Computed values

At the vdW-DF-cx level, CuI (Pmm2, orthorhombic) shows a net moment per formula unit of 0.00 μB. At the r²SCAN level, IrF6 (R-3) shows a M_tot of 0.00 μB per formula unit. According to r²SCAN, IrOs2O6 (P42/mnm) (remark: the magnetic order is undecided) has a net moment per formula unit of 0.00 μB. According to r²SCAN+rVV10, CdAlAsSe (R3m, rhombohedral) has a total magnetic moment per formula unit of 0.00 μB. According to r²SCAN, K2LiCaAg (P4/nmm) has a total spin moment per formula unit of 0.00 μB. At the r²SCAN+rVV10 level, CaWO4 (I41/a) shows a magnetic moment per formula unit of 0.00 μB. According to r²SCAN, L12 Fe3Al has a magnetic moment per formula unit of 7.20 μB. According to HSE, FeCoNi6 (P4/mmm, tetragonal) has a total magnetic moment per formula unit of 10.04 μ_B. According to GGA-PBE, FeCoPd2 (I-4m2) (remark: another spin order may be lower) has a magnetic moment of 5.40 μB per formula unit. According to r²SCAN+rVV10, W3RhP2 (I-4m2, tetragonal) has a magnetic moment per formula unit of 0.00 μB. According to r²SCAN, Y3Mg2CrS8 (R-3m, rhombohedral) has a total magnetic moment of 0.00 μB per formula unit. At the r²SCAN level, CoFeVO5 (C2/c, monoclinic) shows a total spin moment of 0.00 μB per formula unit. According to r²SCAN, CsRb2MnO4 (I-4, tetragonal) (remark: another spin order may be lower) has a total magnetic moment per formula unit of 2.0 μ_B. At the r²SCAN level, Ba(O2)4 (I4_1/a, tetragonal) shows a total magnetic moment of 6.00 μB per formula unit. According to r²SCAN, CuAl2O4 (Fd-3m, cubic) (remark: the magnetic order is undecided) has a total spin moment of 0.00 μB/formula unit. At the DFT-LDA level, IrCoPtAl (P4mm, tetragonal) (remark: another spin order may be lower) shows a magnetic moment of 2.40 μB per formula unit. At the GGA-PBEsol level, Fe5Pt2Ni3 (P4/mmm, tetragonal) (remark: another spin order may be lower) shows a magnetic moment per formula unit of 15.98 μB. At the r²SCANh level, Mg3Mo2H18 (P-3, trigonal) shows a net magnetic moment of 0.00 μB per formula unit. According to HISS, TbPt2In (P6_3/mmc, hexagonal) (remark: other calculations of this phase find no net moment) has a net moment of 6.22 μB/formula unit. At the r²SCAN level, TlYCdS3 (Cmcm) shows a magnetic moment per formula unit of 0.00 μB. According to r²SCAN, TaOs (Pm-3m, cubic) has a magnetic moment of 0.00 μB/formula unit. At the r²SCAN level, CuNiPt2 (P-1) (remark: doubtful; another spin order may be lower) shows a magnetic moment of 1.37 μB/formula unit. At the rVV10 level, CrFeRh2 (Pmmm, orthorhombic) (remark: doubtful; other calculations of this phase find no net moment) shows a total magnetic moment per formula unit of 2.11 μB. At the r²SCAN level, TiMo2C2 (Pbcn, orthorhombic) shows a total magnetic moment per formula unit of 0.00 μB. According to r²SCAN, Mo8Si15 (I4/mmm, tetragonal) has a total spin moment of 0.00 μB per formula unit. At the BEEF-vdW level, Gd2Hf2O7 (Fd-3m) shows a magnetic moment of 0.00 μB per formula unit. At the r²SCAN level, LiGa(TeO3)2 (P2_1/c, monoclinic) shows a total magnetic moment of 0.00 μB/formula unit. At the HSE level, LiNiMn2F7 (P-1) shows a total magnetic moment of 8.00 μB/formula unit. At the GGA-PBEsol level, VAg4 (C2/m, monoclinic) shows a magnetic moment of 0.00 μB/formula unit. At the EV93 level, Ca5CrSe6 (C2/m) (remark: another spin order may be lower) shows a net moment of 4.00 μB/formula unit. At the r²SCAN+rVV10 level, K2AgAu2 (Immm, orthorhombic) shows a total magnetic moment of 0.00 μB/formula unit. According to r²SCAN+rVV10, Li2V7Si4S16 (Pm, monoclinic) (remark: the magnetic order is undecided) has a net moment of 3.00 μB/formula unit.